Computed values

triclinic BaCo(SO4)2 [P-1], at 300 K by r2SCAN+U → force from third-order IFCs as % of that from second-order IFCs at classical thermal displacements 13
tetragonal Cu2ZnTiS4 [I-42m], at 300 K by r²SCAN → force from third-order IFCs as % of that from second-order IFCs at classical thermal displacements 23, percentage contribution of four-phonon processes to the scattering of heat-carrying phonons 22, percent of lattice heat conduction due to interband phonon tunneling 2